Simulation summary

Crystal  Space group  Case  Method  net spin moment [μ_B/atom]
Ni7Pd2  P-31m  -  r²SCAN  0.66
L12 TiCo3  Pm-3m  -  DFT-LDA  0.00
Ti4CoCu  P4/mmm  -  r²SCAN  0.12
NaLa2IrO6  P2_1/c  -  r²SCAN  0.00
beta-V4As3  -  -  r²SCAN  0.00
Pb27PdTi2O33  P1  -  r2SCAN+rVV10  0.00
CuMnO2  P-1  +1% uniaxial strain along [100]  PBEsol+U  0.00
Y3Au  Pnma  -  r²SCAN  0.12